CuInO3 (space group R3m) by MACE-MPA-0 (machine-learned potential) => unit cell volume (hexagonal axes) 177.0 Å³, number of atoms in the cell 15, volume per atom 11.80 Å³